DFT results

With r²SCAN+rVV10, we obtain for Bi3TeS2 [P-3m1, trigonal] an average self-force constant of Bi of 88 N/m, an average self-force constant of Te of 81 N/m and an average self-force constant of S of 62 N/m.
Calculations on CrFe [P4/nmm, tetragonal] with r²SCAN yield an average Bader volume per Cr atom of 11.9 Å³ and an average Bader volume per Fe atom of 12.7 Å³.
Calculations on YIn3S6 [P2_1/m, monoclinic] (T = 300 K) with r²SCAN yield a median speed of the phonons responsible for heat conduction along the easiest heat-flow direction of 1.6 km/s and a median lifetime of heat-carrying phonons along the direction of highest thermal conductivity of 5.0 ps.
Calculations on Cd2ZnWO6 [P2_1/c, monoclinic] with r²SCAN yield a V/N of 11.6 A^3/atom.